DFT results

Crystal  Symmetry  System  Functional  E_vac − E_F [eV]
BiPtSe  P2_13  (100) face  r2SCAN+rVV10  4.54
MnCo3Ge2  Pmma  (211) surface  r2SCAN  4.53
Rh2GeSb  Pmc2_1  (011) face, outermost layer Sb, subsurface RhSb  r2SCAN  4.85